1. TbAgSe$_{2}$ [I4$_{1}$md]: r2SCAN unit cell volume 397.8 Å³, number of atoms in the cell 16
2. TaCu [P$\bar{6}$m2]: MACE-MPA-0 (machine-learned potential) cell volume V (2 atoms) 30.45 Å³
3. Sc$_{4}$InAl [P$\bar{6}$m2]: HSE06 cell volume 133.5 Å³, number of formula units Z 1
4. BaN4 [Fmmm]: r2SCAN volume of the unit cell (40 atoms) 723.2 Å³, volume per atom 18.08 Å³
5. zinc-blende Si$_{0.5}$Ge$_{0.5}$: GFN1-xTB (tight binding) volume of the conventional unit cell 185.1 Å³, number of atoms in the cell 8, volume per atom 23.14 Å³
6. ZnHgSe$_{2}$ [P$\bar{4}$m2]: PET-OMAD-S (machine-learned potential) cell volume 101.5 Å³, number of formula units Z 1
7. Hf5CuSn3 [P63/mcm]: r2SCAN unit cell volume (18 atoms) 366.6 Å³
8. Zr$_{5}$Se$_{4}$ [I4/m]: optB88-vdW unit-cell volume 399.5 Å³, number of formula units Z 2
9. H$_{4}$MgZnO$_{4}$ [C2/m]: LDA+U cell volume 148.6 Å³, number of formula units Z 2, volume per atom 7.428 Å³
10. Sr4Bi2O [I4/mmm]: SevenNet-0 (machine-learned potential) unit-cell volume 450.8 Å³, number of atoms in the cell 14
11. LuPt$_{2}$CdSb$_{2}$ [P$\bar{4}$m2]: r2SCAN unit-cell volume (6 atoms) 135.4 Å³
12. NiGe2 [Cmce]: MACE-MPA-0 (machine-learned potential) conventional cell volume (Z = 8) 369.4 Å³
13. Ti$_{4}$Al [Imma]: r2SCAN+D3(BJ) volume of the unit cell 323.8 Å³, number of formula units Z 4, volume per atom 16.19 Å³
14. BiSc2SbO8 [P2]: r2SCAN+rVV10 volume of the conventional unit cell (12 atoms) 144.4 Å³
15. LaTlS$_{2}$ [Imma]: r2SCAN unit cell volume (32 atoms) 907.4 Å³
16. TiMoN$_{2}$ [Pmm2]: LDA unit-cell volume (4 atoms) 37.64 Å³
17. TlBiSe$_{2}$ [R$\bar{3}$m]: PBEsol cell volume V (hexagonal axes) 350.9 Å³, number of atoms in the cell 12
18. Na2Si2O5 [Pbam]: r2SCAN volume of the unit cell (Z = 2) 225.9 Å³
19. TaWV$_{2}$C$_{4}$ [P2/m]: optB88-vdW unit cell volume (8 atoms) 80.19 Å³, volume per atom 10.02 Å³
20. AlTe [R3m]: r2SCAN+rVV10 unit cell volume (hexagonal axes) 376.4 Å³, number of formula units Z 6
21. KCd$_{2}$BS$_{4}$ [I$\bar{4}$2m]: r2SCAN+rVV10 unit-cell volume 336.2 Å³, number of atoms in the cell 16
22. HfNbO4 [P21212]: PET-OMat-S (machine-learned potential) volume of the conventional unit cell 148.8 Å³, number of formula units Z 2, volume per atom 12.40 Å³
23. NaLaFeTaO$_{6}$ [F$\bar{4}$3m]: r2SCAN conventional cell volume (40 atoms) 489.8 Å³
24. InTe$_{2}$ [Pa$\bar{3}$]: r2SCAN+D3(BJ) unit cell volume (Z = 4) 404.7 Å³